DFT results

r²SCAN predicts that YNbO2(SeO3)2 (Cmce) has a m_e* along a of 0.88 m0. r2SCAN+rVV10 and r2SCAN predicts that strontium magnesium bismuth antimonide (SrMg2BiSb) (P3m1) has a Froehlich coupling parameter of the electron polaron of 0.630, an electron polaron binding energy E_p of 15 meV, an electron effective mass including polaronic renormalisation of 0.36 m0, a Fröhlich coupling constant α for holes of 0.582, an E_b (hole polaron) of 13 meV and a h⁺ polaron eff. mass of 0.44 m0.